{"compound": "monoclinic Ir3 O7", "space_group": "#14", "method": "r²SCAN", "total spin moment per formula unit [μB]": 0.00}
{"compound": "cubic Bi2 O6 Rb1 Sr1", "space_group": "#225", "method": "PBE", "total spin moment per formula unit [μB]": 0.00}